Simulation summary

| crystal | symmetry | functional | result |
|---|---|---|---|
| ScAuGe | P63mc | r2SCAN meta-GGA | sunlight absorbed by an opaque piece 49 %; daylight through a 10 nm film 16 %; width of hyperbolic range 0.00 eV; mean interband ε2 from 800 to 2500 nm 18 |
| trigonal TiMo2Se4S2 | P3m1, no. 156 | r2SCAN+rVV10 | sunlight absorbed by an opaque piece 63 %; daylight through a 10 nm film 36 %; width of hyperbolic range 0.00 eV; mean interband ε2 from 800 to 2500 nm 1.2 |
| monoclinic Sr2ZnSi | P21/m, no. 11 | r2SCAN meta-GGA | sunlight absorbed by an opaque piece 52 %; daylight through a 10 nm film 35 %; width of hyperbolic range 0.00 eV; mean interband ε2 from 800 to 2500 nm 18 |
| tetragonal ScRh2PtB | P4/mmm, no. 123 | r2SCAN meta-GGA | sunlight absorbed by an opaque piece 44 %; daylight through a 10 nm film 14 %; width of hyperbolic range 0.00 eV; mean interband ε2 from 800 to 2500 nm 24 |
| ZnGeAs2 | P-4m2 | r2SCAN meta-GGA | sunlight absorbed by an opaque piece 65 %; daylight through a 10 nm film 49 %; width of hyperbolic range 0.00 eV; mean interband ε2 from 800 to 2500 nm 5.3 |
| TiRuRhGa | F-43m | r2SCAN meta-GGA | sunlight absorbed by an opaque piece 46 %; daylight through a 10 nm film 18 %; mean interband ε2 from 800 to 2500 nm 22 |
| EuTiO3 | I4/mcm | r2SCAN meta-GGA | sunlight absorbed by an opaque piece 79 %; daylight through a 10 nm film 93 %; width of hyperbolic range 0.00 eV; mean interband ε2 from 800 to 2500 nm 9.9 |
| orthorhombic MnCr2AsO8 | Cmmm, no. 65 | r2SCAN+U | sunlight absorbed by an opaque piece 80 %; daylight through a 10 nm film 82 %; width of hyperbolic range 0.00 eV; mean interband ε2 from 800 to 2500 nm 3.0 |
| orthorhombic AgNbS3 | Cmcm, no. 63 | r2SCAN meta-GGA | sunlight absorbed by an opaque piece 62 %; daylight through a 10 nm film 37 %; width of hyperbolic range 0.00 eV; mean interband ε2 from 800 to 2500 nm 3.2 |
| tetragonal Rb2Sc2Sb2S | I4/mmm, no. 139 | r2SCAN+rVV10 | sunlight absorbed by an opaque piece 67 %; daylight through a 10 nm film 43 %; width of hyperbolic range 0.00 eV; mean interband ε2 from 800 to 2500 nm 4.4 |
| hexagonal LaRhS | P-6m2, no. 187 | r2SCAN meta-GGA | sunlight absorbed by an opaque piece 56 %; daylight through a 10 nm film 30 %; width of hyperbolic range 0.00 eV; mean interband ε2 from 800 to 2500 nm 8.1 |
| monoclinic silver copper selenide | C2/m, no. 12 | r2SCAN meta-GGA | sunlight absorbed by an opaque piece 66 %; daylight through a 10 nm film 52 %; width of hyperbolic range 0.00 eV; mean interband ε2 from 800 to 2500 nm 5.0 |